Simulation summary

r2SCAN+rVV10 gives SrCoSi (strontium cobalt silicide) in No. 129 a unit cell volume of 134.9 Å³ and a number of atoms in the cell of 6.
PBE predicts that intermetallic PdCu2AuSn2 in No. 107 has a unit cell volume of 215.1 Å³ and a number of formula units Z of 2.
EAM (force field) gives intermetallic Mo2Co3Pt in No. 187 a unit cell volume (6 atoms) of 80.14 Å³.
PBEsol predicts that Cu has a unit cell volume of 45.08 Å³ and a number of atoms in the cell of 4.
HSE06 gives Li4SiO4 in No. 218 a unit cell volume (Z = 8) of 638.6 Å³.
PET-OMat-S (machine-learned potential) predicts that Ti3Zr3N4 (titanium zirconium nitride) in No. 8 has a unit cell volume of 263.5 Å³ and a number of formula units Z of 2.
PBEsol gives TaSiC2 in No. 156 a unit cell volume (Z = 2) of 97.36 Å³.
r²SCAN predicts that Sr2CuSi (strontium copper silicide) in No. 160 has a unit cell volume (hexagonal axes, 12 atoms) of 378.0 Å³.
r²SCAN gives Mg6As (magnesium arsenide) in No. 148 a unit cell volume (hexagonal axes) of 449.6 Å³ and a number of formula units Z of 3.
PET-OMat-S (machine-learned potential) predicts that AuB2 (gold boride) in No. 191 has a unit cell volume (3 atoms) of 32.59 Å³ and a volume per atom of 10.86 Å³.
r2SCAN+rVV10 predicts that Al2NP in No. 156 has a unit cell volume of 59.66 Å³ and a number of formula units Z of 1.
LDA predicts that BiSbTe3 in P21/m has a unit cell volume (10 atoms) of 323.7 Å³.
MACE-MPA-0 (machine-learned potential) predicts that ordered Hf0.2Ti0.8N in No. 87 has a unit cell volume (20 atoms) of 201.3 Å³ and a volume per atom of 10.07 Å³.
r²SCAN predicts that LiAgCu4Ga2S8 in Amm2 has a unit cell volume (32 atoms) of 604.2 Å³.
AM05 predicts that ordered CdSe0.75Te0.25 in No. 25 has a unit cell volume (8 atoms) of 240.4 Å³.
PBEsol gives ordered In0.5Ga0.5Sb in No. 26 a unit cell volume of 251.9 Å³, a number of atoms in the cell of 8 and a volume per atom of 31.49 Å³.